{"formula": "Rh4CuAl3", "sg": "Im-3m", "xc": "r2SCAN", "magnetic moment [μB/atom]": 0.0}
{"formula": "trigonal Mo1 Pb12 S2", "sg": "#164", "xc": "r2SCAN+rVV10", "magnetic moment [μB/atom]": 0.0}
{"formula": "Ca3ZnN4", "sg": "P4/nmm", "xc": "r2SCAN", "magnetic moment [μB/atom]": 0.0}
{"formula": "wurtzstannite Cu₂ZnSiSe₄", "xc": "PBE", "magnetic moment [μB/atom]": 0.0}
{"formula": "Cs2AgAuCl6", "sg": "P4/mmm", "xc": "HSEsol", "magnetic moment [μB/atom]": 0.0}
{"formula": "monoclinic Li1 O3 P1", "sg": "#9", "xc": "r2SCAN+rVV10", "magnetic moment [μB/atom]": 0.0}
{"formula": "tetragonal Au1 Cs1 Hg1", "sg": "#121", "xc": "r2SCAN", "magnetic moment [μB/atom]": 0.0}
{"formula": "KCuCr2S4", "sg": "C2", "xc": "r2SCAN", "remark": "the magnetic order is undecided", "magnetic moment [μB/atom]": 0.8}
{"formula": "tetragonal Co1 Ir5 U1 Zn1", "sg": "#123", "xc": "PBE", "magnetic moment [μB/atom]": 0.0}
{"formula": "trigonal I2 La3 P1", "sg": "#156", "xc": "r2SCAN+rVV10", "magnetic moment [μB/atom]": 0.0}
{"formula": "orthorhombic B4 Fe1 Pr1", "sg": "#65", "xc": "PBE", "remark": "4f moments left out", "magnetic moment [μB/atom]": 0.0}
{"formula": "Mo2PdB3", "sg": "Cmcm", "xc": "r2SCAN", "magnetic moment [μB/atom]": 0.0}
{"formula": "orthorhombic Al2 As4 Mg1 Si1", "sg": "#36", "xc": "r2SCAN", "magnetic moment [μB/atom]": 0.0}
{"formula": "monoclinic Ge2 Pr2 Rh1", "sg": "#12", "xc": "PBE", "remark": "4f moments left out", "magnetic moment [μB/atom]": 0.0}
{"formula": "orthorhombic Pt1 Sn2", "sg": "#58", "xc": "r2SCAN", "magnetic moment [μB/atom]": 0.0}
{"formula": "KGdSiS4", "sg": "P21", "xc": "r2SCAN", "remark": "the magnetic order is undecided", "magnetic moment [μB/atom]": 0.0}
{"formula": "cubic Cu3 Hf1 Li1 Se4", "sg": "#215", "xc": "r2SCAN", "magnetic moment [μB/atom]": 0.0}
{"formula": "tetragonal Ba2 Bi2 O1 Yb2", "sg": "#139", "xc": "r2SCAN+rVV10", "magnetic moment [μB/atom]": 0.0}
{"formula": "orthorhombic La₂TiO₅", "xc": "r2SCAN", "magnetic moment [μB/atom]": 0.0}
{"formula": "YRhGa2", "sg": "Cmcm", "xc": "r2SCAN+rVV10", "magnetic moment [μB/atom]": 0.0}
{"formula": "BaAg2SnS4", "sg": "I222", "xc": "r2SCAN+rVV10", "magnetic moment [μB/atom]": 0.0}
{"formula": "rhombohedral B2 Be1 Mo1", "sg": "#166", "xc": "PBE", "magnetic moment [μB/atom]": 0.0}
{"formula": "AgTmTe2", "sg": "P3m1", "xc": "r2SCAN+rVV10", "remark": "4f moments left out", "magnetic moment [μB/atom]": 0.0}
{"formula": "hexagonal Be3 Ru1", "sg": "#194", "xc": "r2SCAN", "magnetic moment [μB/atom]": 0.0}
{"formula": "rhombohedral Br6 Ge1 Na2 Sn1", "sg": "#146", "xc": "r2SCAN+rVV10", "magnetic moment [μB/atom]": 0.0}
{"formula": "A15 Nb3Os", "sg": "Pm-3n", "xc": "r2SCAN", "magnetic moment [μB/atom]": 0.0}
{"formula": "cubic Ba1 Er2 O4", "sg": "#227", "xc": "PBE", "remark": "4f moments left out", "magnetic moment [μB/atom]": 0.0}
{"formula": "orthorhombic Cl1 Lu1 Se1", "sg": "#59", "xc": "r2SCAN+D4", "magnetic moment [μB/atom]": 0.0}
{"formula": "NbSb", "sg": "P63/mmc", "xc": "PBE", "magnetic moment [μB/atom]": 0.0}
{"formula": "monoclinic Se3 Zr1", "sg": "#11", "xc": "vdW-DF-cx", "magnetic moment [μB/atom]": 0.0}
{"formula": "triclinic Hf3 O12 Y4", "sg": "#2", "xc": "PBE", "magnetic moment [μB/atom]": 0.0}
{"formula": "CoAg", "sg": "P-6m2", "case": "(11-20) surface, 5.4 Å film", "xc": "PBE", "magnetic moment [μB/atom]": 0.9}